Formula & Space group & Functional & Result \\
\hline
monoclinic InGaO3 & - & MACE-MPA-0 (machine-learned potential) & cell volume V (20 atoms) 257.2 Å³ \\
BaTi2SnO6 & P4mm & r²SCAN & cell volume V 132.9 Å³; number of atoms in the cell 10 \\